Calculated properties

Compound; Symmetry; Theory; 50 K vibrational entropy [J/(mol K)]; 100 K vibrational entropy [J/(mol K)]; 200 K vibrational entropy [J/(mol K)]; 298 K vibrational entropy [J/(mol K)]; 600 K vibrational entropy [J/(mol K)]; 1000 K vibrational entropy [J/(mol K)]; expt.
Li3Sb2Sm; P-3m1; r2SCAN; 22.8; 67.8; 140.4; 192.0; 291.6; 366.6; -
GaLiNiZr; F-43m; r2SCAN; 5.6; 28.0; 72.0; 105.2; 170.4; 220.4; -
Li2HfF6 (lithium hexafluorohafnate); P-31m; r2SCAN; 12.6; 47.7; 129.6; 198.0; 339.3; 450.0; -
La2STe2; Cmc21; r²SCAN+rVV10; 35.0; 89.0; 163.0; 210.0; 295.5; 359.0; -
CuMnP2S6; C2; r²SCAN+rVV10; 34; 94; 201; 282; 442; 566; -
IrPTe; Pbca; r2SCAN; 5.7; 23.7; 57.9; 83.4; 132.6; 170.4; -
Au3C6Cs2N6Na; P63/mmc; r2SCAN; 135; 263; 450; 583; 846; 1053; -
Ho2MgSe4; Fd-3m; r²SCAN+rVV10; 37.1; 102.2; 201.6; 266.7; 385.7; 473.9; -
coesite (silica) (SiO2); C2/c; r2SCAN; 1.8; 8.4; 24.6; 39.6; 77.1; 111.0; standard entropy 40.376 J/(mol K) (coesite, 298 K)
AlBaFO4Sr2; I4/mcm; r2SCAN; 15.3; 60.3; 148.5; 216.9; 357.3; 468.0; -
Ca3MnN3; Cmcm; r2SCAN; 5.6; 30.8; 92.4; 144.2; 252.0; 337.4; -
BaIn9Ir2; P6/mmm; r2SCAN; 107; 250; 434; 550; 756; 908; -